First-principles data

According to r2SCAN + SOC, holes in ordered CdSe0.5S0.5 [P-4m2] has a Seebeck coefficient at 300 K (doping 1e+18 per cm³) of 513 μV/K, a Seebeck coefficient at 300 K (doping 1e+19 per cm³) of 321 μV/K, a Seebeck coefficient at 300 K (doping 1e+20 per cm³) of 156 μV/K and a Seebeck coefficient at 300 K (doping 1e+21 per cm³) of 62 μV/K.